Simulation summary

PBEsol predicts that NbWB (Cmcm) (wavelength: 555, thickness: 200) has a b* component in CIE L*a*b* color space of 4, a CIELAB chroma of 4, a fraction of incident solar radiation absorbed by a flat surface of 42 %, a visible light transmission (VLT) at 200 nm film thickness of 0.00 %, an energy width of the hyperbolic regime of 0.00 eV and a ΔR between polarizations at 555 nm of 2 points.